## orthorhombic Ba2Ag3Al (space group Fmmm, No. 69)
r²SCAN results
net spin moment: 0.06 Bohr magnetons per atom

## NaCoF6 (space group R-3m)
r²SCAN+U results
net spin moment: 0.00 Bohr magnetons per atom

## tetragonal RuInGa2 (space group P4_2/mnm, No. 136)
r²SCAN+rVV10 results
net spin moment: 0.00 Bohr magnetons per atom

## NaCa3CeV3O13 (space group P1)
r²SCAN+U results
net spin moment: 0.00 Bohr magnetons per atom